Calculated properties

1. Cs3NpCl6 (C2/m), 237Np Mössbauer spectrum: r2SCAN Np Mössbauer isomer shift with respect to NpAl2 30 mm/s
2. NpFeKN3 (P-1), 237Np Mössbauer spectroscopy: r2SCAN Np Mössbauer isomer shift with respect to NpAl2 -24 mm/s
3. NpThNa2N4 (P2/m), 237Np Mössbauer spectroscopy: r2SCAN Np Mössbauer isomer shift with respect to NpAl2 -44 mm/s
4. NpCe4S10 (I4/m), 237Np Mössbauer spectroscopy: r2SCAN Np Mössbauer isomer shift with respect to NpAl2 2 mm/s
5. NpNaK2Cl6 (P21/c), 237Np Mössbauer spectroscopy: r2SCAN Np Mössbauer isomer shift with respect to NpAl2 29 mm/s
6. NpPb2Na3Se6 (C2/m), 237Np Mössbauer spectroscopy: r2SCAN+rVV10 Np Mössbauer isomer shift with respect to NpAl2 -8 mm/s
7. NpU3Tl3S8 (R-3m), 237Np Mössbauer spectroscopy: r2SCAN+rVV10 Np Mössbauer isomer shift with respect to NpAl2 18 mm/s
8. NpNiBaSe3 (Cmcm), 237Np Mössbauer spectroscopy: r2SCAN+rVV10 Np Mössbauer isomer shift with respect to NpAl2 17 mm/s
9. NpPd2K2S4 (C2/m), 237Np Mössbauer spectroscopy: r2SCAN Np Mössbauer isomer shift with respect to NpAl2 3 mm/s
10. NpPaMnO6 (P21/c), 237Np Mössbauer spectroscopy: r2SCAN Np Mössbauer isomer shift with respect to NpAl2 -30 mm/s